{"compound": "AuSbF₆", "space_group": "#148", "method": "PBE0", "volume per atom [Å3/atom]": 19.4}
{"compound": "ScHS", "space_group": "#105", "method": "r2SCAN meta-GGA", "volume per atom [Å3/atom]": 12.5}
{"compound": "IrCuIn₂", "space_group": "#38", "method": "r2SCAN meta-GGA", "volume per atom [Å3/atom]": 17.3}
{"compound": "Pd2HfSn", "space_group": "P4/mmm", "method": "r2SCAN meta-GGA", "volume per atom [Å3/atom]": 18.4}
{"compound": "C₁₆H₁₂O", "space_group": "#2", "method": "r²SCAN+rVV10", "volume per atom [Å3/atom]": 9.1}
{"compound": "Ti₃Mo₂Si₂C₇", "space_group": "#160", "method": "SevenNet-l3i5 (machine-learned potential)", "volume per atom [Å3/atom]": 12.4}
{"compound": "Be2HfF8", "space_group": "P4/nnc", "method": "r2SCAN meta-GGA", "volume per atom [Å3/atom]": 11.9}
{"compound": "Zr₂NbMoN₄", "space_group": "#31", "method": "r2SCAN meta-GGA", "volume per atom [Å3/atom]": 11.2}
{"compound": "Zr₂ZnSb₃", "space_group": "#115", "method": "r²SCAN+rVV10", "volume per atom [Å3/atom]": 22.3}
{"compound": "YCuIn", "space_group": "#189", "method": "HSE06 hybrid DFT", "volume per atom [Å3/atom]": 21.2}
{"compound": "BaAgPdF6", "space_group": "P1", "method": "r2SCAN meta-GGA", "volume per atom [Å3/atom]": 14.2}
{"compound": "KInPu₂Cl₈", "space_group": "#10", "method": "r²SCAN+rVV10", "volume per atom [Å3/atom]": 27.7}
{"compound": "Zr₂CuAsP", "space_group": "#156", "system": "superlattice with 2/2 periodicity", "method": "PET-MAD-S 1.6 (machine-learned potential)", "volume per atom [Å3/atom]": 17.3}
{"compound": "Sr₆Sn₂ON", "space_group": "#225", "method": "r2SCAN meta-GGA", "volume per atom [Å3/atom]": 27.9}
{"compound": "CsHgAl₂Cl₈", "space_group": "#148", "method": "r²SCAN+rVV10", "volume per atom [Å3/atom]": 28.6}
{"compound": "Ti2AsTe2", "space_group": "R-3m", "method": "r2SCAN meta-GGA", "volume per atom [Å3/atom]": 23.9}
{"compound": "Zr4TiCo", "space_group": "P4/mcc", "method": "r2SCAN meta-GGA", "volume per atom [Å3/atom]": 20.1}
{"compound": "Ca₃Hg₃As₂Sb", "space_group": "#189", "method": "MS1", "volume per atom [Å3/atom]": 25.4}
{"compound": "TbMo₆S₈", "space_group": "#148", "method": "r2SCAN meta-GGA", "volume per atom [Å3/atom]": 18.2}
{"compound": "CsAlSe₃", "space_group": "#9", "method": "HSE06 hybrid DFT", "volume per atom [Å3/atom]": 35.0}
{"compound": "Ag₂CdGeTe₄", "space_group": "#82", "method": "r²SCAN+rVV10", "volume per atom [Å3/atom]": 31.7}
{"compound": "Ta₆Cd₃Ag", "space_group": "#38", "method": "r2SCAN meta-GGA", "volume per atom [Å3/atom]": 18.7}
{"compound": "Ga₃Al₂N₄Sb", "space_group": "#8", "method": "r2SCAN meta-GGA", "volume per atom [Å3/atom]": 13.4}
{"compound": "Sr₂C₂S", "space_group": "#166", "method": "r²SCAN+rVV10", "volume per atom [Å3/atom]": 22.8}